Computed values

- Ba3HfO9Sn2 (P-3m1), for T = 300 K: r²SCAN frequency ω at which the normalized cumulative κL of 100 nm grains reaches 50% 105 1/cm, frequency ω at which the normalized cumulative κL of 100 nm grains reaches 90% 300 1/cm
- Cu2S2SiTe2Zn (C2), for T = 600 K: r²SCAN frequency ω at which the normalized cumulative κL of 100 nm grains reaches 50% 42 1/cm, frequency ω at which the normalized cumulative κL of 100 nm grains reaches 90% 69 1/cm
- Co3Rb2S4 (Ibam), for T = 300 K: r²SCAN frequency ω at which the normalized cumulative κL of 100 nm grains reaches 50% 53 1/cm, frequency ω at which the normalized cumulative κL of 100 nm grains reaches 90% 131 1/cm
- BaO5Tm2Zn (Pnma), for T = 300 K: r²SCAN frequency ω at which the normalized cumulative κL of 100 nm grains reaches 50% 63 1/cm, frequency ω at which the normalized cumulative κL of 100 nm grains reaches 90% 219 1/cm